Simulation summary

We ran HSE06 on Sr2MoO5 (space group C2/m) and found that its electronic permittivity is 3.06, its refractive index is 1.75, its birefringence is 0.043, its reflectance below the gap is 0.074 and its electronic polarisability is 13.4 Å³ per formula unit.
When MnFe2AuN (space group No. 123) is calculated with r2SCAN, the magnetic moment is 1.81 μB per atom.
We ran r2SCAN+rVV10 on KLaHf2S6 (space group Pmc21) and found that its binding energy of a hydrogen-like donor is 14.6 meV, its orbital radius of a hydrogen-like donor is 15.1 Å and its static permittivity that screens a point charge is 31.8.
When Cl at the O position in zinc pyroarsenate (Zn2As2O7) (space group No. 15) (8f site at (0.05, 0.35, 0.44), most favorable growth conditions for the defect) is calculated with r2SCAN with HSE06 band edges, the formation energy with Fermi level at valence band top (charge +1) is -0.95 eV, the formation energy with Fermi level at valence band top (charge 0) is 1.98 eV and the formation energy with Fermi level at valence band top (charge -1) is 4.52 eV.
When PrNi5 (space group P6/mmm) is calculated with RPBE (remark: 4f moments left out), the spin moment of Ni is 0.41 μB.
We ran r2SCAN and HSE06 on Ca7CuPt2O12 (space group C2) and found that its elastic constant (C11) is 192 GPa, its elastic constant (C12) is 97.9 GPa, its elastic constant (C13) is 74.0 GPa, its elastic constant (C22) is 170 GPa, its elastic constant (C23) is 67.4 GPa and its elastic constant (C33) is 226 GPa.
When FeCuZn (space group I4mm) is calculated with r2SCAN, the states at the Fermi level per eV per atom of its element (Fe 3d) is 0.69, the states at the Fermi level per eV per atom of its element (Cu 3d) is 0.11 and the states at the Fermi level per eV per atom of its element (Zn 3d) is 0.010.
We ran r2SCAN on LaCo5Ga7 (space group Imm2) and found that its magnetic moment is 0.58 μB per atom.
We ran r2SCAN+U+rVV10 on BaCu4VO(PO4)4 (space group No. 90) and found that its density is 4.31 g/cm³ and its energy above competing phases is -25 meV/atom.
We ran HSE06 on a random alloy of CaV0.5Al1.5O4 (space group Pnma) and found that its computed band gap is 3.08 eV.
We ran PBEsol on BaGeF4 (space group P4/mmm) (remark: without LO-TO splitting) and found that its highest zone-center phonon is 355 cm⁻¹.
When LaAcH6 (space group No. 166) is calculated with r2SCAN, the electron mass (in the ab plane) is 0.58 m_e and the electron mass (along c) is 1.8 m_e.
When a complex of Cl at the Te position and Al at the Zn position in zinc-blende ZnTe is calculated with HSE06 (remark: the host may rearrange around Al_Zn–Cl_Te(0); Al_Zn–Cl_Te can rearrange into a lower defect; the host may rearrange around Cl_Te(-1)), the binding energy (positive if they attract) (Al_Zn(+1) + Cl_Te(-1) → Al_Zn–Cl_Te(0)) is 0.66 eV.
We ran r2SCAN on uranium borocarbide (UBC) (space group No. 63) and found that its plasma frequency is 1.87 eV, its rms Fermi velocity is 1.45 ×10⁵ m/s, its resistivity times mean free path is 22.2 ×10⁻¹⁶ Ω m², its lowest plasma frequency is 1.56 eV, its highest plasma frequency is 2.03 eV and its resistivity times mean free path along best axis is 19.8 ×10⁻¹⁶ Ω m².
When Sr2MnTiO6 (space group No. 123) is calculated with r2SCAN+U, the electron effective mass is 0.41 electron masses.
We ran r2SCAN on a (100) slab of ScRhSi (space group No. 62) (top layer Sc, then Rh) and found that its surface energy is 2.11 J/m².
When the (010) surface of CsSmZnTe3 (space group Cmcm) (ending in Cs over 2 Te, from the bulk band edges) is calculated with r2SCAN+rVV10 (remark: 4f levels left out), the surface ionization energy is 3.11 eV.
We ran r2SCAN on ruthenium dioxide (RuO2) (space group No. 136) and found that its magnetic moment is 0.00 μB per atom.
We ran r2SCAN on HfPtAu2 (space group Pmmn) and found that its permittivity at 633 nm (ε1) is 9.0 and its permittivity at 633 nm (ε2) is 14.
We ran r2SCAN+U+rVV10 on rubidium manganese bromide (RbMnBr3) (space group No. 194) and found that its formation energy is -1.58 eV per atom.
When YAgSnTe3 (space group No. 63) is calculated with r2SCAN+rVV10, the field gradient Vzz (Ag) is 2.59 ×10²¹ V/m², the field gradient's asymmetry (Ag) is 0.26, the field gradient Vzz (Y) is -2.37 ×10²¹ V/m², the field gradient's asymmetry (Y) is 0.87, the field gradient Vzz (Sn) is -4.55 ×10²¹ V/m² and the field gradient's asymmetry (Sn) is 0.04.
When a (100) slab of BaAg2BSe4 (space group No. 121) (t_film = 13.6 Å) is calculated with r2SCAN, the mean distance to the nearest neighbour is 2.355 Å, the distance between the film's outermost nuclei is 12.84 Å and the shortest distance between two atoms is 2.048 Å.
When a (110) slab of cubic perovskite cesium cadmium fluoride (top layer a half layer of F, then CsCdF, from the bulk band edges) is calculated with r2SCAN, the surface ionization energy is 7.80 eV.
We ran r2SCAN+rVV10 with HSE06 band edges on F at the O position in Au2O(SeO3)2 (space group No. 32) (site 2a: 0 0 0.69) (remark: further charges may be stable) and found that its unpaired electrons (charge +1) is 0.00, its unpaired electrons (charge 0) is 1 and its unpaired electrons (charge -1) is 2.